We ran r²SCAN+rVV10 on Tl3PrTm2Se6 [#12] and found that its effective electron mass at 2° to the a direction is 0.50 m0, its me* along b is 0.72 m0 and its effective electron mass at 2° to the ab-plane normal is 2.5 m0.